crystal	symmetry	method	result
Ba1 Pd6 Sb4	P-6m2	r2SCAN meta-GGA	average Bader volume of Ba 24.5 Å^3; average Bader volume of Pd 18.9 Å^3; average Bader volume of Sb 21.4 Å^3
C16H18FNO2	C2	r2SCAN+rVV10	average Bader volume of C 10.4 Å^3; average Bader volume of H 6.0 Å^3; average Bader volume of O 17.8 Å^3; average Bader volume of N 13.4 Å^3; average Bader volume of F 16.0 Å^3
Br2 Cl1 Mg1 Na1	Cmcm	r2SCAN meta-GGA	average Bader volume of Na 10.0 Å^3; average Bader volume of Mg 5.9 Å^3; average Bader volume of Br 36.9 Å^3; average Bader volume of Cl 31.1 Å^3
C7H6N2S	P21/m	r2SCAN+rVV10	average Bader volume of C 10.1 Å^3; average Bader volume of H 5.5 Å^3; average Bader volume of N 13.6 Å^3; average Bader volume of S 31.6 Å^3
CaBiCuS3	P21/m	r2SCAN meta-GGA	average Bader volume of Ca 13.9 Å^3; average Bader volume of Bi 21.1 Å^3; average Bader volume of Cu 12.8 Å^3; average Bader volume of S 28.4 Å^3
Ba2AgSb	Fm-3m	r2SCAN+rVV10	average Bader volume of Ba 29.0 Å^3; average Bader volume of Ag 35.4 Å^3; average Bader volume of Sb 47.5 Å^3
C16H16CdO10S	C2	r2SCAN+rVV10	average Bader volume of Cd 15.7 Å^3; average Bader volume of H 5.1 Å^3; average Bader volume of C 9.4 Å^3; average Bader volume of O 16.2 Å^3; average Bader volume of S 6.9 Å^3
Eu1 K5 P4 Ta1	Cc	r2SCAN+rVV10	average Bader volume of K 22.9 Å^3; average Bader volume of Eu 23.5 Å^3; average Bader volume of Ta 16.4 Å^3; average Bader volume of P 42.1 Å^3
Bi3 N2 Sr7	Cmmm	r2SCAN+rVV10	average Bader volume of Sr 20.7 Å^3; average Bader volume of Bi 56.3 Å^3; average Bader volume of N 20.4 Å^3
Mn4 O12 Y1 Zn3	Im-3	r2SCAN+U	average Bader volume of Y 11.6 Å^3; average Bader volume of Zn 9.3 Å^3; average Bader volume of Mn 6.7 Å^3; average Bader volume of O 10.8 Å^3
Ca1 S4 Zr2	Cmcm	r2SCAN meta-GGA	average Bader volume of Ca 13.2 Å^3; average Bader volume of Zr 13.4 Å^3; average Bader volume of S 26.4 Å^3
Ag1 Ga6	P4/mmm	r2SCAN meta-GGA	average Bader volume of Ag 18.3 Å^3; average Bader volume of Ga 18.1 Å^3
Cu1 F6 Li1 Mg1	P4_2nm	r2SCAN meta-GGA	average Bader volume of Li 2.9 Å^3; average Bader volume of Cu 7.0 Å^3; average Bader volume of Mg 4.5 Å^3; average Bader volume of F 13.2 Å^3
LiNbTe3O12	P2	r2SCAN meta-GGA	average Bader volume of Li 3.4 Å^3; average Bader volume of Nb 9.1 Å^3; average Bader volume of Te 8.6 Å^3; average Bader volume of O 14.7 Å^3
CuScOS	P2221	r2SCAN meta-GGA	average Bader volume of Cu 20.5 Å^3; average Bader volume of Sc 9.5 Å^3; average Bader volume of O 13.2 Å^3; average Bader volume of S 26.6 Å^3
C12H13FO4	P2_1	r2SCAN+rVV10	average Bader volume of C 8.8 Å^3; average Bader volume of H 5.9 Å^3; average Bader volume of O 16.3 Å^3; average Bader volume of F 16.9 Å^3